Calculated properties

DFT (r2SCAN) gives Cr2O7Tl2 in P-1 a bulk elastic modulus of 22 GPa. GFN1-xTB (tight binding) gives ordered Ga0.875Al0.125P0.5As0.5 in P3m1 a bulk elastic modulus of 64 GPa. DFT (r2SCAN) gives C2GaV3 in P6_3/mmc a bulk elastic modulus of 216 GPa. EAM (force field) gives Ta6Ni7 in R-3m a bulk elastic modulus of 163 GPa.